At the r2SCAN+rVV10 level, the CuAl$_{2}$ (101)/MgWO$_{4}$ (010) interface (remark: this method failed a lab check: work of separation) shows a work of separation per unit area of 0.70 J m⁻². At the r²SCAN level, C14 Fe$_{2}$Zr shows an absorption cross section per unit volume of a small sphere in water from 400 to 700 nm of 13 μm²/μm³ and an absorption cross section per unit volume of a small sphere in water from 700 to 1350 nm of 3.6 μm²/μm³. At the HSE level, NiMgAs$_{2}$O$_{7}$ [#14] shows a theoretical E$_{g}$ (direct) of 4.79 eV. According to r2SCAN+rVV10, the (1 1 0) surface of Al$_{2}$Ca$_{5}$As$_{6}$ [#55] (same facet, different termination) (remark: may be polar) has a γ$_{surf}$ of 0.94 J m⁻². At the r2SCAN+U shifted to the HSE06 gap level, Ca$_{3}$Mn$_{3}$As$_{4}$O$_{16}$ [#14] shows a refractive index n (λ → ∞) of 1.74, an optical permittivity ε$_{opt}$ of 3.01, a RI at 589 nm of 1.76, a long-wavelength birefringence of 0.025, an optical anisotropy Δn (589 nm) of 0.027 and an Abbe's number of 44. According to r2SCAN+rVV10, the (10-12) surface of Sr2MgHgSn2 [P3m1] has a γ$_{surf}$ of 0.83 J m⁻². According to PBEsol0, Ag$_{2}$CaSrAsP [#164] has a theoretical band gap E$_{g}$ of 1.15 eV. According to GGA-PBEsol, In$_{2}$HgCdF$_{10}$ [#2] has a total (electronic + ionic) dielectric constant of 9.1. According to SevenNet-l3i5 (machine-learned potential), Bi$_{2}$CuF$_{8}$ [#12] has a formation energy of -2.21 eV/atom. At the r2SCAN+rVV10 level, a random alloy of Pb0.75Mn0.25S [Fm-3m] shows a site-averaged size of the atomic-sphere spin moment on manganese of 4.37 μB. According to SOGGA11, Hg$_{3}$AuCa [#107] has a softest optical mode frequency at q = 0 (negative if unstable) of 33.95 cm^-1. According to r2SCAN+rVV10, Sr2Ag2SbP [P-6m2] (at 300 K) has a median mean free path (MFP) of heat-conducting phonons of 20 nm, a median v$_{g}$ of heat-carrying phonons of 2.1 km/s and a median lifetime of the phonons responsible for heat conduction of 7.8 ps. According to GGA-PBEsol, GaAuBa$_{4}$ [#123] has a G$_{H}$ of 9.97 GPa, a VRH Young's modulus of 25.09 GPa, an elastic stiffness coefficient c$_{11}$ of 41.90 GPa, an elastic stiffness coefficient c$_{12}$ of 12.39 GPa, an elastic stiffness coefficient c$_{13}$ of 9.73 GPa and an elastic stiffness coefficient c$_{33}$ of 19.76 GPa. At the HSE level, LiKSeO$_{4}$ [#216] shows a theoretical band gap E$_{g}$ of 5.83 eV. At the HSE level, the S 2p3/2 core level of In6S7 [P21/m] shows a BE relative to the VBM of 160.99 eV. At the r²SCAN level, Ba2Hf7O16 [R-3] shows a magnetization M of 0.00 μB/atom. At the r2SCAN+rVV10 level, amorphous La56Al33Zr11 oxide (remark: a learned potential made the glass) shows a Cahill–Pohl κ$_{min}$ at 300 K of 0.84 W/mK, a κ$_{min}$ (Cahill-Pohl, high-T limit) of 0.92 W/mK, a longitudinal sound velocity of 4.91 km/s and a transverse sound velocity of 2.55 km/s. According to r²SCAN, LiSi$_{2}$O$_{6}$As [#15] has an energy above the ground-state hull of 54 meV/atom, an energy of cohesion of 5.54 eV/atom and a ρ of 3.57 g/cm^3. According to r2SCAN+rVV10, Ac6MnSi2S14 [P3] has a magnitude of m$_{s}$(Mn) with SOC of 4.38 μB and a total spin moment M$_{spin}$ with spin–orbit coupling (SOC) of 5.00 μB per formula unit. According to HSE06, on the structure from r2SCAN, of the electrons alone, at long wavelengths, calcium-ferrite-type Ga$_{2}$CaO$_{4}$ [#62] has a HSE06 refractive index of 1.950 and a birefringence at the HSE06 level of 0.037. When Ga2CaO4 (phase not stated) is measured, the refractive index is 1.751 (at 589 nm, least principal value). At the MACE-MPA-0 (machine-learned potential) level, AlGa$_{2}$BSb$_{4}$ [#156] (under biaxial strain of -1% in the (0001) plane) shows a softest optical mode frequency at q = 0 (negative if unstable) of 38.53 cm^-1. According to r2SCAN and r2SCAN+rVV10, Bi$_{2}$OSe$_{2}$ [#36] has a refractive index for light polarized along the a axis of 3.736, a n (E ∥ b) of 3.479 and a refractive index for light polarized along the c axis of 3.261. At the HSE06 with spin–orbit coupling level, the Zn$_{0.75}$Cd$_{0.25}$S$_{0.5}$Te$_{0.5}$/Hg$_{0.5}$Zn$_{0.5}$S$_{0.3125}$Se$_{0.6875}$ interface on ZnSe(110) shows a conduction band offset of the second layer with respect to the first layer of -1.05 eV, a valence band offset of the first layer with respect to the second layer of 0.162 eV, a theoretical band gap of the first layer of 1.89 eV and a theoretical band gap of the second layer of 1.01 eV. At the r2SCAN+rVV10 level, InMnCsTe$_{3}$ [#15] shows an energy above the ground-state hull of 3 meV/atom, an energy of cohesion of 3.20 eV/atom, a ρ of 4.91 g/cm^3 and an E$_{form}$ (SOC) of -0.794 eV/atom. At the r2SCAN+rVV10 shifted to the HSE06 gap level, CaK$_{4}$Cl$_{6}$ [#167] shows a refractive index n (λ → ∞) of 1.59, an optical permittivity ε$_{opt}$ of 2.54, a RI at 589 nm of 1.61, a long-wavelength birefringence of 0.005, an optical anisotropy Δn (589 nm) of 0.006 and an Abbe's number of 49. According to PET-MAD-S 1.6 (machine-learned potential), InPdY [#189] has a softest optical mode frequency at q = 0 (negative if unstable) of 79.81 cm^-1. At the r²SCAN level, Hf$_{6}$CN$_{2}$ [#162] shows a second-order elastic constant C$_{11}$ of 351 GPa, a second-order elastic constant C$_{12}$ of 66.0 GPa, a second-order elastic constant C$_{13}$ of 92.6 GPa, a second-order elastic constant C$_{33}$ of 349 GPa, a second-order elastic constant C$_{44}$ of 41.7 GPa and a second-order elastic constant C$_{15}$ of 45.2 GPa. According to PET-OMat-S (machine-learned potential), Zn$_{2}$PdCa$_{2}$ [#71] has an average volume per atom of 22.5 Å³ per atom. At the r²SCAN level, ZnBaTeO$_{5}$ [#15] (remark: has imaginary modes; without LO-TO splitting) shows a maximum zone-center phonon frequency (no LO-TO splitting) of 778 cm^-1. According to PET-MAD-S 1.6 (machine-learned potential), ordered ScGa$_{0.5}$Al$_{1.5}$ [#166] has an elastic stiffness coefficient c$_{44}$ of 77.21 GPa, a Poisson's ratio (Hill) of 0.202, a longitudinal wave velocity of the polycrystalline aggregate of 7.172 km/s, a polycrystalline shear wave velocity of 4.385 km/s and a Debye temperature from elastic constants of 555.6 K. At the PET-MAD-S 1.6 (machine-learned potential) level, ScSbV$_{2}$O$_{8}$ [#3] (remark: without LO-TO splitting) shows a maximum zone-center phonon frequency (no LO-TO splitting) of 924 cm^-1. At the LDA level, MgSrCaFeO6 [F-43m] (remark: doubtful: it includes the strain energy of another functional's geometry) shows a formation energy of -2.07 eV/atom.